According to DD-RSH-CAM, Nb_{Ce} in zircon-type CeSiO4 (remark: further charges may be stable) has a (0/1+) CTL above the VBM of 3.32 eV and a (0/1+) CTL below the CBM of 2.11 eV. According to r²SCAN, NbO2 (space group P-1) has a shortest Nb–O bond length of 1.95 Å. According to r²SCAN, La8Co4In (space group C2/m) has a T_MFA of 185 K and a TCW of 185 K. At the r2SCAN+rVV10 level, ordered Ba0.5Sr0.5AuBi (space group P-3m1) shows a zz component of the Ba electric-field-gradient tensor in its principal axis system of 0.57 ×10²¹ V/m², a barium electric field gradient (EFG) asymmetry parameter of 0.00, an absolute value of the nuclear quadrupole coupling constant of barium of 3.24 MHz, a Ba NQR frequency ν_NQR (highest line) of 1.62 MHz, a zz component of the Sr electric-field-gradient tensor in its principal axis system of 0.39 ×10²¹ V/m² and a strontium electric field gradient (EFG) asymmetry parameter of 0.00. At the r²SCAN level, KLiNpF6 (space group P-31c) shows a total magnetic moment per atom of 0.33 Bohr magnetons per atom. At the LDA level, BeZnSe2 (010) (space group Pmc2_1) (film thickness 13.2 Å) shows a surface ionization potential of 5.84 eV. At the r²SCAN level, Li3BaCrN3 (space group R-3) shows a formation energy of -0.76 eV/atom. At the HSEsol level, Cs24Th11TiSe36 (space group Cm) shows a formation energy of -1.70 eV/atom. At the r2SCAN+rVV10 with HSE06 band edges level, the MgCl2(0001)/Ba3Nb2O8(0001) interface shows a VBM of the film relative to the substrate of -3.27 eV and a CBM of the film relative to the substrate of -2.46 eV. According to DD-r2SCANH, C16H12Se2 (space group P2_1/c) has a theoretical band gap of 3.26 eV. At the r²SCAN level, Zr6MoBi2 (space group P-62m) shows a free-carrier plasma energy without interband screening of 2.36 eV, a lowest of the three principal unscreened plasma energies of 1.86 eV, a lowest bulk plasmon energy of 16.84 eV, a solar absorptance αs (opaque) of 43 %, a visible light transmittance of a 10 nm film of 22 % and a bandwidth of hyperbolic dispersion of 0.00 eV. At the r²SCAN level, Mg2In3S6 (space group P1) shows a self-trapping energy for holes of 0.90 eV and a depth of the hole polaron level of 1.81 eV. At the r2SCAN+rVV10 level, Cs2Mg2Te2Se (space group C2/m) shows a shortest Mg–Se bond length of 2.48 Å, a shortest Mg–Te bond length of 2.84 Å and a shortest Cs–Se bond length of 3.53 Å. According to r²SCAN, Ti2Ni2GaSb (space group I-42d) has a B/G of 1.74, a vl of 6.02 km s⁻¹, a shear sound velocity of 3.43 km s⁻¹, an average sound speed v_avg of 3.82 km s⁻¹, a Debye temp. of 450 K and an amorphous limit of the lattice thermal conductivity of 1.1 W m-1 K-1. At the GGA-PBEsol level, SrThBr6 (space group R-3) ((0001) biaxial strain, ε = -1%) shows a minimum optical phonon frequency ω_min at the Γ point (imaginary modes negative) of 32.36 cm-1, a mean electronic dielectric constant ε∞ of 3.497, a directionally averaged long-wavelength refractive index of 1.870 and an optical birefringence (extraordinary minus ordinary) of 0.005. According to r²SCAN, CaTi2O2(PO4)2 (space group Fdd2) has a single-crystal elastic constant C11 of 167 GPa, a single-crystal elastic constant C12 of 65.0 GPa, a single-crystal elastic constant C13 of 96.7 GPa, a single-crystal elastic constant C22 of 200 GPa, a single-crystal elastic constant C23 of 86.9 GPa and a single-crystal elastic constant C33 of 253 GPa.